Calculated properties

SnHg3S4 (I-42m) / PET-OMat-S (machine-learned potential) (remark: without LO-TO splitting) / highest zone-center phonon frequency 244 cm⁻¹
Al2TeSe4 (I4/m), +1% biaxial strain in the (001) plane / r2SCAN (remark: without LO-TO splitting) / highest zone-center phonon frequency 420 cm⁻¹
γ-titanium monoaluminide (P4/mmm) / PBEsol (remark: without LO-TO splitting) / highest zone-center phonon frequency 311 cm⁻¹
Fe3Au8 (C2/m) / EAM (force field) (remark: without LO-TO splitting) / highest zone-center phonon frequency 179 cm⁻¹
ScGa2 (P6/mmm) / PBEsol (remark: without LO-TO splitting) / highest zone-center phonon frequency 250 cm⁻¹
BaHOI (P63mc) / PBEsol (remark: without LO-TO splitting) / highest zone-center phonon frequency 3580 cm⁻¹
Ca2InGaO5 (Cmc2_1) / r2SCAN (remark: without LO-TO splitting) / highest zone-center phonon frequency 699 cm⁻¹
Pb3CdSeTe3 (Amm2) / LDA (remark: without LO-TO splitting) / highest zone-center phonon frequency 139 cm⁻¹